formula  symmetry  functional  result
InGa$_3$P$_2$Sb$_2$  Cm, No. 8  PBEsol  cell volume V 406.1 Å³; number of formula units Z 2
Mn2GeTaSe6  P-1  r²SCAN+rVV10  cell volume V (Z = 6) 1364 Å³